[r2SCAN+rVV10] film of CdSe(110) [F-43m] on BaTiF6(01-12) [R-3m]: work of separation = 0.281 J/m², shortest distance across = 2.32 Å, interface dipole = 0.489 eV
[r2SCAN+rVV10] C8H16Br4S4Sn (Cmcm): nearest neighbours (C–H) = 1.09 Å, nearest neighbours (C–S) = 1.82 Å, nearest neighbours (Sn–Br) = 2.57 Å
[r2SCAN+rVV10] Ag2 As4 Sr3 (C2/m): resistivity times mean free path along worst axis = 616 ×10⁻¹⁶ Ω m²
[r²SCAN] Ag1 Au2 (Immm), dilute Mn impurity (remark: it replaces Ag; with a chemical potential of -0.12 eV for the replaced atom): heat of solution from its element = -0.62 eV
[r2SCAN+SOC] Mg4NiRh5 (P4/mmm): spin magnetisation = 0.18 T
[r²SCAN] Hf1 Mn8 Zr3 (R3m): calculated band gap with spin-orbit coupling = 0.00 eV
[r²SCAN] B2 Mo1 O6 (Cm): bulk modulus = 22 GPa
[r2SCAN+SOC] B1 Cl2 H4 K1 Zn1 (P2_1/m), hole-type charge carriers (remark: The holes are so heavy that they may hop rather than move in bands, which the calculation assumes): Seebeck coefficient at 900 K (doping 1e+18 per cm³) = 791 μV/K, Seebeck coefficient at 900 K (doping 1e+19 per cm³) = 593 μV/K, Seebeck coefficient at 900 K (doping 1e+20 per cm³) = 394 μV/K, Seebeck coefficient at 900 K (doping 1e+21 per cm³) = 195 μV/K
[r²SCAN] modified spinel zinc silicate, biaxial ε_∥ = +1.5%, (001) plane: energy relative to the unstrained cell = 3.639 meV/atom, mean in-plane stress, positive in tension = 3.869 GPa
[r²SCAN] S in place of Ge at the interface of GaAs on Ge(001), 0.78×10¹⁴ per cm²: segregation energy (from the interior of Ge) = -0.73 eV, shift of the band offsets (GaAs less Ge) = 0.20 eV
[r²SCAN] Ca1 Ga6 Ni6 (Immm): absorption of a small sphere in water (400 to 700 nm) = 19 μm²/μm³, absorption of a small sphere in water (700 to 1350 nm) = 3.8 μm²/μm³
[r2SCAN+rVV10 shifted to the HSE06 gap] C6H8AgBF4N4 (P-1): refractive index at 589 nm (at 55° from a) = 1.59, refractive index at 589 nm (at 38° from b) = 1.66, refractive index at 589 nm (at 35° from a) = 1.75